First-principles data

Q: What does r2SCAN+rVV10 give for hexagonal MoAu2S4 (P63/mmc)?
A: The net magnetic moment is 0.00 μB per formula unit.

Task: estimate the r2SCAN result for monoclinic wolframite-type WCuO4 (remark: not the ground state).
Answer: net magnetic moment 1.00 μB per formula unit

Q: What does r2SCAN give for Co7Cu2Ag (Amm2) (remark: another spin order may be lower)?
A: The net magnetic moment is 12.76 μB per formula unit.

Task: estimate the r2SCAN result for monoclinic AlCe2N3 (C2/c) (remark: the magnetic order is undecided).
Answer: net magnetic moment 2.00 μB per formula unit

Task: estimate the LDA result for rhombohedral Zn3Au3Ti (R-3).
Answer: net magnetic moment 0.00 μB per formula unit

Q: What does r2SCAN give for orthorhombic RhZrGe (Pnma)?
A: The net magnetic moment is 0.00 μB per formula unit.

Q: What does r2SCAN give for monoclinic Ga4CrGe (Cm)?
A: The net magnetic moment is 0.00 μB per formula unit.

Task: estimate the r2SCAN result for rhombohedral ZrSbN3 (R3c).
Answer: net magnetic moment 0.00 μB per formula unit

Q: What does r2SCAN give for monoclinic CuY5Se4 (C2/m)?
A: The net magnetic moment is 0.00 μB per formula unit.

Task: estimate the r2SCAN result for tetragonal TaRbO3 (P4mm).
Answer: net magnetic moment 0.00 μB per formula unit

Q: What does PBE give for Fe2PtNi (Pmmm)?
A: The net magnetic moment is 6.55 μB per formula unit.

Q: What does r2SCAN give for monoclinic GaAsO4 (P2/c)?
A: The net magnetic moment is 0.00 μB per formula unit.

Task: estimate the r2SCAN result for rhombohedral HfNa8O6 (R-3).
Answer: net magnetic moment 0.00 μB per formula unit

Task: estimate the TPSS result for TiSn (P6/mmm).
Answer: net magnetic moment 0.48 μB per formula unit

Task: estimate the r2SCAN+rVV10 result for trigonal MgLiI3 (P-31m).
Answer: net magnetic moment 0.00 μB per formula unit

Task: estimate the PBEsol result for hexagonal Ni12Nd2P7 (P-6) (remark: 4f moments left out).
Answer: net magnetic moment 0.00 μB per formula unit